Calculated properties

- rhombohedral Sc2MoAl3 (R-3m): AM05 volume of the unit cell (hexagonal axes) 319.1 Å³, number of formula units Z 3
- CaZnSi2O6 clinopyroxene: r2SCAN meta-GGA volume of the unit cell (Z = 4) 444.0 Å³
- Ho2InSe (P4/nmm): r2SCAN meta-GGA volume of the unit cell 208.2 Å³, number of atoms in the cell 8
- tetragonal SrMgAu2Zn (I-4m2): r2SCAN meta-GGA volume of the unit cell (10 atoms) 222.9 Å³
- Sr2Pd4As3 (I-4m2): vdW-DF3-opt1 volume of the unit cell (Z = 2) 371.6 Å³
- tetragonal CsBiZr2O6 (P4/mmm): GGA-PBEsol volume of the unit cell (10 atoms) 143.3 Å³
- orthorhombic CdSnSSe (Pmm2): rVV10 volume of the unit cell 203.8 Å³, number of formula units Z 2
- Zr3Sn8O22 (P21): r2SCAN meta-GGA volume of the unit cell 796.0 Å³, number of formula units Z 2, volume per atom 12.06 Å³